Calculated properties

Task: estimate the rVV10 result for AgAuBr2Cl2 (P-1).
Answer: cell volume V 315.1 Å³, number of formula units Z 2 and volume per atom 26.25 Å³

Task: estimate the r2SCAN result for tantalum niobium oxide (TaNb3O6) (R-3).
Answer: unit cell volume (hexagonal axes) 820.8 Å³, number of formula units Z 6 and volume per atom 13.68 Å³

Q: What does LDA give for Zn4Se3Te (P3m1)?
A: The volume of the conventional unit cell is 185.4 Å³, the number of formula units Z is 1 and the volume per atom is 23.18 Å³.

Task: estimate the PBE result for HfTaZrN3 (P3m1).
Answer: unit cell volume (6 atoms) 68.94 Å³ and volume per atom 11.49 Å³